Computed values

tetragonal PtPd₂Al in P4/mmm was studied in PBEsol+DMFT, where its electronic heat capacity coefficient γ equals 6.176 mJ/(mol K²). Within DFT-r2SCAN, pyrochlore-type PbTcO₃ is found to have an isochoric heat capacity (50 K) of 25.5 J/(mol K), an isochoric heat capacity (100 K) of 48.5 J/(mol K), an isochoric heat capacity (200 K) of 83.5 J/(mol K), an isochoric heat capacity (298 K) of 101.0 J/(mol K), an isochoric heat capacity (600 K) of 117.5 J/(mol K) and an isochoric heat capacity (1000 K) of 122.0 J/(mol K). tetragonal KMgBi in P4/nmm was studied in r²SCAN, harmonic, where its ratio of the lowest phonon gap's upper edge to its lower (1 if there is no gap) by r2SCAN equals 1.38, its zero-point energy by r2SCAN equals 22.6 meV per atom and its vibrational entropy at 298 K by r2SCAN equals 127.5 J/(mol K). amorphous tin indium tungsten oxide (In/(Sn+In+W) = 0.2, W/(Sn+In+W) = 0.15) was studied in r²SCAN+rVV10 (remark: a learned potential made the glass), where its vibrational entropy at 300 K equals 2.45 k_B per atom and its zero-point energy equals 68.9 meV/atom.